BiInTe(101) (space group Pnma, No. 62), terminated by Te over InTe
functional: r2SCAN+rVV10
surface energy: 0.42 J m⁻²